DFT results

- tetragonal NbSiO4 in I41/amd, #141: DFT (r2SCAN) net magnetic moment 0.00 μB/formula unit
- tetragonal TiTaO4 in I-4m2, #119: DFT (PBEsol) total spin moment 0.77 μB per formula unit
- orthorhombic NaSmB4O8 in P21212, #18: DFT (r2SCAN) (remark: 4f moments left out) magnetic moment 0.00 μB/formula unit
- cubic Ca3NF3 in Pm-3m, #221: r2SCAN+rVV10 net moment 0.00 μB/formula unit